Computed values

- Co3Ge (Pm-3m): PBEsol+DMFT Sommerfeld parameter γ 48.20 mJ/(mol K²)
- AgCu2S2O10 (C2/m), at 7.5 GPa: PBEsol+DMFT Sommerfeld parameter γ 1092.6 mJ/(mol K²)
- NbIrCuAl (F-43m): PBEsol+DMFT Sommerfeld parameter γ 0.392 mJ/(mol K²)
- orthorhombic Ag2CuCo7 (Amm2): PBEsol+DMFT Sommerfeld parameter γ 199.3 mJ/(mol K²)
- orthorhombic Hg3Ni6V2Ta (Cmmm): PBEsol+DMFT Sommerfeld parameter γ 25.31 mJ/(mol K²)
- monoclinic Nb2La5O12 (C2/m): PBEsol+DMFT Sommerfeld parameter γ 7.20 mJ/(mol K²)
- Sc5Fe (C2/m), (100) surface, 15.3 Å film: PBEsol+DMFT Sommerfeld parameter γ 22.572 mJ/(mol K²)
- tetragonal Ni9Co2As (P4/mmm): PBEsol+DMFT Sommerfeld parameter γ 239.2 mJ/(mol K²)
- orthorhombic InRu3Mg2 (Cmmm): PBEsol+DMFT Sommerfeld parameter γ 29.526 mJ/(mol K²)
- CrPt (Pmma), -3% biaxial strain in the (001) plane, other dimensions held: PBEsol+DMFT Sommerfeld parameter γ 12.432 mJ/(mol K²)
- TaNbAsP (Pmm2): PBEsol+DMFT Sommerfeld parameter γ 0.492 mJ/(mol K²)
- tetragonal Ru5Co4 (I4/mmm): PBEsol+DMFT Sommerfeld parameter γ 36.846 mJ/(mol K²)
- trigonal WCrZn2N4 (P3m1), 1 + 1 superlattice: PBEsol+DMFT Sommerfeld parameter γ 2.856 mJ/(mol K²)
- Ag6Ni2RhAu3 (Cmmm): PBEsol+DMFT Sommerfeld parameter γ 36.31 mJ/(mol K²)
- Ir2Co2PtAl5 (C2/m): PBEsol+DMFT Sommerfeld parameter γ 9.22 mJ/(mol K²)
- (010)-oriented monoclinic Fe2Ca2Ge2N surface (C2/m), 3.9 Å film: PBEsol+DMFT Sommerfeld parameter γ 14.791 mJ/(mol K²)
- Co3Mn (P-6m2): PBEsol+DMFT Sommerfeld parameter γ 29.760 mJ/(mol K²)
- orthorhombic Ni3Pd2Co2 (Imm2): PBEsol+DMFT Sommerfeld parameter γ 210.77 mJ/(mol K²)
- WC-type VN: PBEsol+DMFT Sommerfeld parameter γ 0.502 mJ/(mol K²); vs observed: VN (B1, Fm-3m): Sommerfeld coefficient 8.6 mJ/(mol K²) (low-temperature specific heat)
- hexagonal Ru5W (P-62m): PBEsol+DMFT Sommerfeld parameter γ 10.902 mJ/(mol K²)
- (10-10)-oriented hexagonal Al3FeLa3Si2 surface (P-62m), 6.1 Å film: PBEsol+DMFT Sommerfeld parameter γ 37.125 mJ/(mol K²)
- hexagonal NiAgBa2Sb2 (P-6m2): PBEsol+DMFT Sommerfeld parameter γ 41.286 mJ/(mol K²)
- rhombohedral NiPtLaSi (R3m): PBEsol+DMFT Sommerfeld parameter γ 4.500 mJ/(mol K²)
- tetragonal Sc2Pd2PBiO2 (P4mm): PBEsol+DMFT Sommerfeld parameter γ 11.816 mJ/(mol K²)